Simulation summary

intermetallic Ga3Sn in Cmcm by r²SCAN => ⟨V_Bader⟩(Ga) 19.2 Å3, ⟨V_Bader⟩(Sn) 24.6 Å3
zirconium manganese antimonide (Zr5MnSb2) in I4/mcm by r²SCAN => C11 220 GPa, C12 80.7 GPa, C13 59.8 GPa, C33 178 GPa, C44 44.2 GPa, C66 82.9 GPa
Cu2C3S3 in P-1 by r²SCAN with spin–orbit coupling (remark: The undoped crystal's own electrons and holes change the coefficient by 10 μV/K or more up to 10²¹ per cm³ at 300 K, up to 10²¹ at 600 K and up to 10²¹ at 900 K, and the second set's often at heavier doping and lower temperature too. Those values, of which some even have their sign reversed, hang on the overlap, and on giving electrons and holes the same relaxation time. r2SCAN can close a real gap. HSE06 gives these bands no gap) => intrinsic carrier concentration at 300 K 5e+20 cm⁻³, intrinsic carrier concentration at 600 K 5.9e+20 cm⁻³, intrinsic carrier concentration at 900 K 7.5e+20 cm⁻³
Ba5O(AsO4)3 in P6_3/m by HSE06, on the structure from r²SCAN => optical permittivity ε_opt 2.86
TiVO3 in Pm-3m by AM05+U+SOC (remark: not the ground state) => D(E) averaged from about 0.2 eV below to about 0.2 eV above E_F 0.225 states/eV per atom, largest local spin magnetic moment μ_spin 1.674 μ_B, magnitude of the largest atomic orbital magnetic moment 0.079 μ_B
PaMnAsO in P4/nmm by r²SCAN => Pa local moment -0.40 μ_B, Mn local moment 3.52 μ_B
sodium copper molybdenum oxide (Na4CuMo3O12) in P-1 by HSE06 => largest absolute integrated magnetization in any Cu atomic sphere 0.76 μ_B
Mo2SiGe3 in Cm, point defect Va_Mo (q = 0) (next to 8 Ge and 2 Si), 36-atom supercell by PBEsol => D(E) averaged from about 0.4 eV below to about 0.4 eV above E_F 0.201 states/eV per atom
intermetallic VAu2 in I4/mmm by HISS (remark: not the ground state) => magnetization M 0.98 μB/atom
Y2WO6 in P212121, (011) surface, ending in half a plane of O over half a plane of O and WO by r²SCAN => γ_surf 1.33 J/m^2
tetragonal FePd(001) deposited on L12 ScRh3(100) by r²SCAN+rVV10 => separation work 5.95 J/m^2, minimum distance across the interface d_min 2.53 Å, contact potential difference -0.481 eV
Cr(110) deposited on AlF3(11−20) (rhombohedral trifluoride type) by r²SCAN+rVV10 with HSE06 band edges => Schottky barrier to the conduction band 3.33 eV
Er2(SO4)3 in Pbcn by r²SCAN => ΔH_f -2.34 eV per atom
magnesium aluminum manganese sulfide (Mg2Al2MnS6) in C2/m by PBEsol => largest local spin magnetic moment μ_spin 4.226 μ_B
intermetallic Fe3Co2Ga3 in R3m by r²SCAN => saturation magnetisation μ_0M_s 1.19 T, spin polarisation P(E_F) -41 %
barium titanium oxide (Ba2Ti13O22) in P2_1, point defect Va_Ba (q = 0), 2a position, fractional coordinates 0.08, 0, 0.08, barium-rich environment by r²SCAN+U => change in net magnetisation 0.0 μ_B
ZrMoN in P4/nmm, dilute Ta solute by r²SCAN => ΔH_sol(Ta) -1.50 eV, enthalpy of solution of Ta at saturation 0.00 eV, misfit volume of Ta -4.2 Å3
AgCuCdGeSe4 in I-4, electrons by r²SCAN with spin–orbit coupling (remark: The undoped crystal's own electrons and holes change the coefficient by 10 μV/K or more up to 10¹⁸ per cm³ at 600 K and up to 10¹⁹ at 900 K, and the second set's often at heavier doping and lower temperature too. Those values hang on the gap, and on giving electrons and holes the same relaxation time. r2SCAN usually makes a gap too narrow. HSE06 gives these bands a gap of 0.76 eV) => maximum PF/τ at 300 K 0.68 ×10¹⁰ W/(m K² s), maximum PF/τ at 600 K 3.3 ×10¹⁰ W/(m K² s), maximum PF/τ at 900 K 9.2 ×10¹⁰ W/(m K² s)
intermetallic La3NiBi in Pnma by r²SCAN+rVV10 => shortest La–Ni bond length 2.45 Å, shortest La–Bi bond length 3.38 Å
rubidium cobalt platinum sulfide (Rb2CoPt2S4) in C2/m by r²SCAN+rVV10 => calculated band-gap energy 0.89 eV
Gd6BiO12 in R-3 by r²SCAN => saturation magnetisation μ_0M_s 1.74 T, spin polarisation P(E_F) 100 %
Y2CuB4O10 in P2_1/c by r²SCAN => % change in a per 1% change in cell volume 0.38, per cent change in b-axis length for a unit-cell volume change of 1 per cent 0.38, percent c-axis strain at 1% volumetric strain 0.24
intermetallic MgPt4In3 in I4/mmm by r²SCAN => volume-normalized absorption cross section of a small nanosphere in water (400–700 nm) 23 μm²/μm³, volume-normalized absorption cross section of a small nanosphere in water (700–1350 nm) 5.4 μm²/μm³
amorphous Ge12Se88 by r²SCAN with HSE06's shift (remark: a learned potential made the glass) => refractive index (1550 nm) 2.534